NaMn2MoF8 (Cmmm) | r2SCAN+U | energy above hull: 4 meV/atom | density: 3.88 g/cm³
La2Pd5Sn (I4mm) | r2SCAN meta-GGA | electrons per atom (filled shells, Sn 5s): 1.4 | band centre from the Fermi level (filled shells, Sn 5s): -7.72 eV | electrons per atom (filled shells, Sn 5p): 2.9 | band centre from the Fermi level (filled shells, Sn 5p): -2.54 eV
ScAlN2 (P4/mmm), +2.4% biaxial strain in the (001) plane | PET-MAD-S 1.6+D3(BJ) (machine-learned potential) | volume: 10 Å³/atom
MgIn2Se4 (Fd-3m), Sb substituting for Se, 3.12% Sb | MS0 | net spin moment of the cell: 1 μB | largest spin moment on one atom: 0.183 μB
K2BaHgSb2 (Pmc2_1) | r2SCAN+rVV10 | energy above hull: 0.0 meV/atom | cohesive energy: 2.49 eV/atom | density: 5.20 g/cm³ | formation energy with spin-orbit coupling: -0.762 eV/atom
CTa2, (11-20) film, about 8 Å thick | DFT (PBEsol) | density of states within about 0.2 eV of the Fermi level: 0.638 states/eV per atom
Ti5Si3O (P6_3/mcm) | r2SCAN meta-GGA | resistivity times mean free path along worst axis: 31.8 ×10⁻¹⁶ Ω m²
Y6S5 (C2/m), (001) surface, ending in half a plane of S over 3 Y | r2SCAN meta-GGA | surface energy: 1.2 J/m2
RbAgCl3 (I4/mmm) | HSEsol | density: 3.87 g/cm³ | energy above competing phases: -18 meV/atom
LaCO (C2/m) | r2SCAN meta-GGA | electron density of states mass: 3.9 m_e | effective density of conduction states at 300 K: 1.9e+20 per cm³ | distance to the next conduction band: 0.73 eV | hole mass: 2.0 m_e | hole density of states mass: 3.9 m_e | effective density of valence states at 300 K: 1.9e+20 per cm³
melt-quenched amorphous Si0.84Al0.16O0.591N0.886 | r2SCAN meta-GGA (remark: a learned potential made the glass) | static dielectric constant: 7.882
Sr2Ru2P2N (C2/m) | r2SCAN meta-GGA | interband ε2 (3 eV): 8.6 | interband ε2 (5 eV): 6.2